At the r²SCAN+rVV10 level, Sr4P2Se (Fd-3m) shows a distance to the convex hull of 95 meV per atom, a cohesive energy per atom of 4.01 eV/atom and a crystal density of 3.17 g/cm3.
According to r2SCAN meta-GGA, Cu2F8GdLi (I222) has a distance to the convex hull of 19 meV per atom, a cohesive energy per atom of 4.60 eV/atom and a crystal density of 5.18 g/cm3.
At the r²SCAN+rVV10 level, IO3RbU (P21/m) shows a distance to the convex hull of 0.0 meV per atom, a cohesive energy per atom of 5.55 eV/atom, a crystal density of 5.93 g/cm3 and a DFT+SOC formation energy of -2.769 eV/atom.
According to r2SCAN meta-GGA, PbPuTiO6 (P-31c) has a distance to the convex hull of 95 meV per atom, a cohesive energy per atom of 5.62 eV/atom, a crystal density of 7.42 g/cm3 and a DFT+SOC formation energy of -2.537 eV/atom.
According to r²SCAN+rVV10, BeGa2I4 (Cm) has a distance to the convex hull of 102 meV per atom, a cohesive energy per atom of 2.64 eV/atom, a crystal density of 4.54 g/cm3 and a DFT+SOC formation energy of -0.376 eV/atom.
At the r²SCAN+U level, tavorite iron(III) sulfate fluoride (C2/c) shows a distance to the convex hull of 0.0 meV per atom and a crystal density of 3.42 g/cm3.
According to r²SCAN+rVV10, Cl6KRhRu (P312) has a distance to the convex hull of 63 meV per atom, a cohesive energy per atom of 3.50 eV/atom and a crystal density of 3.35 g/cm3.
According to r²SCAN+rVV10, Ce4RuAt5 (C2/m) (remark: Two compounds that might be among its lowest competing phases, Ce3RuAt3 (structure by analogy, space group P2_1/m, with 14 atoms in its primitive cell) and Ce6RuAt10 (structure by analogy, space group P-1, with 17 atoms in its primitive cell), went uncalculated, so the energy above the hull may be too low) has a distance to the convex hull of 0.0 meV per atom.
At the r2SCAN meta-GGA level, K3La3PuO8 (R-3m) shows a distance to the convex hull of 39 meV per atom, a cohesive energy per atom of 5.66 eV/atom, a crystal density of 5.16 g/cm3 and a DFT+SOC formation energy of -2.981 eV/atom.
At the r²SCAN+rVV10 level, AgAsI6K2 (R3) shows a distance to the convex hull of 39 meV per atom, a cohesive energy per atom of 2.45 eV/atom, a crystal density of 4.41 g/cm3 and a DFT+SOC formation energy of -0.761 eV/atom.
Experimentally, CeVO4 (I41/amd) has a density of 4730 kg/m³ (295 K). According to r²SCAN+U, zircon-type cerium orthovanadate has a distance to the convex hull of 0.0 meV per atom and a crystal density of 4.76 g/cm3.
At the r2SCAN meta-GGA level, Ba8In2Pt (C2/m) shows a distance to the convex hull of 62 meV per atom, a cohesive energy per atom of 2.84 eV/atom, a crystal density of 4.45 g/cm3 and a DFT+SOC formation energy of -0.391 eV/atom.